Calculations on Co5CuAl4 (P4/mmm) (at 2.5 GPa) with r2SCAN meta-GGA yield a V/N of 11.1 Å³ per atom.

With r2SCAN meta-GGA, we obtain for LiCuZn6 (Pmm2, No. 25) a number of electrons in occupied 3d states per Cu atom of 9.8, a mean energy of the filled copper 3d states measured from the Fermi level of -3.42 eV, a number of electrons in occupied 3d states per Zn atom of 10 and a mean energy of the filled zinc 3d states measured from the Fermi level of -7.79 eV.

Calculations on conduction electrons in RbErO2 (R-3m, No. 166) with HSE06 hybrid DFT yield a (PF/τ)_max (300 K) of 11 ×10¹⁰ W/(m K² s), a (PF/τ)_max (600 K) of 32 ×10¹⁰ W/(m K² s) and a (PF/τ)_max (900 K) of 62 ×10¹⁰ W/(m K² s).

With r2SCAN meta-GGA, we obtain for Sc3Sb2S (P-3m1, No. 164) an absorptive part ε2 of the interband dielectric function averaged from 800 to 2500 nm of 16.

With PET-OMat-S (machine-learned potential), we obtain for In2Ga2AsP2Sb (P2, No. 3) a formation energy per atom of -0.21 eV atom⁻¹.

With r2SCAN meta-GGA, we obtain for Rb2Ba3Ta2W2O15 (P-3m1, No. 164) a crystal density of 7.74 g/cm^3 and a cohesion energy of 6.30 eV atom⁻¹.

With r2SCAN meta-GGA, we obtain for WFe14Si (Cmmm, No. 65) a μ0M of 2.10 T and a spin polarization P at the Fermi energy of -30 %.

Calculations on Ti2MoFe (P4/mmm, No. 123) with r2SCAN meta-GGA yield a formation energy per atom of -0.09 eV atom⁻¹.

Calculations on CaGdAlO4 (I4mm) with r2SCAN meta-GGA yield a valence-band separation Ev1 − Ev2 within the VBM spin channel of 0.11 eV.

With r2SCAN+rVV10, we obtain for WMoSe2S2 (P-3m1, No. 164) (300 K) a median speed of the phonons responsible for heat conduction along the easiest heat-flow direction of 2.5 km s⁻¹ and a κ-weighted median phonon lifetime for transport along the most conductive direction of 55 ps.

Calculations on RbKCuBr4 (P21/m) with r2SCAN+rVV10 yield a V/N of 31.7 Å³ per atom.

Calculations on FeTa2S6 (Cm, No. 8) with r2SCAN+rVV10 yield a root-mean-square displacement of Fe along one axis at 298 K of 0.075 Å, a root-mean-square displacement of Ta along one axis at 298 K of 0.076 Å and a root-mean-square displacement of S along one axis at 298 K of 0.084 Å.

With r2SCAN meta-GGA, we obtain for Sc6SbS4 (Cmcm, No. 63) a formation energy per atom of -1.77 eV atom⁻¹.

Calculations on the Ba_Sc defect in Ba2ScO3F (I4mm, No. 107) with HSE06 hybrid DFT (remark: further charges may be stable) yield a (0/1-) level relative to the valence band maximum of 1.03 eV and a (0/1-) level's depth below the conduction band minimum of 4.01 eV.

Calculations on NiSn2F6 (P-3, No. 147) with r2SCAN+U+rVV10 yield an elastic stiffness C15 of -0.1 GPa.

With PET-OMat-S (machine-learned potential), we obtain for Ta2Mn (I4/mmm, No. 139) a lowest zone-centre optic mode frequency (negative when imaginary) of 145.4 1/cm.

With r2SCAN meta-GGA, we obtain for CaTi2Sb2O (P4/mmm) a maximum ρλ over the transport axes of 154 ×10⁻¹⁶ Ω m².

With r2SCAN meta-GGA, we obtain for La3Ga5O12 (P1) a calculated minimum vertical gap between the valence and conduction bands of 3.82 eV.

With HSE06 with spin–orbit coupling, we obtain for conduction electrons in Al2GeO4 (Ama2, No. 40) a (PF/τ)_max (300 K, abs(S) ≥ 100 μV/K) of 12 ×10¹⁰ W/(m K² s).

With r2SCAN meta-GGA, we obtain for SrRhGeN (P4/nmm, No. 129) a bulk modulus of 107 GPa.

With HSE06 hybrid DFT, we obtain for LuBi3O6 (R-3, No. 148) a calculated minimum vertical gap between the valence and conduction bands of 3.58 eV.

Calculations on K4ZrTe4 (P4_2/nmc, No. 137) with r2SCAN+rVV10 yield a Vzz(K) of 0.61 ×10²¹ V/m², an EFG asymmetry (K) of 0.98, a magnitude of e²qQ/h at the K site of 0.894 MHz, a highest nuclear quadrupole resonance frequency of potassium of 0.514 MHz, a Vzz(Zr) of 1.30 ×10²¹ V/m² and an EFG asymmetry (Zr) of 0.00.

With MVS, we obtain for ZrSi2 (Cmcm) (+1% biaxial strain in the (010) plane) a D(E) averaged from about 0.2 eV below to about 0.2 eV above EF of 0.215 states/eV per atom.

Calculations on Tl3Pu2Br8 (C2/m, No. 12) with r2SCAN+U yield an average Bader charge of Tl of 0.69 e, an average Bader charge of Pu of 1.75 e and an average Bader charge of Br of -0.70 e.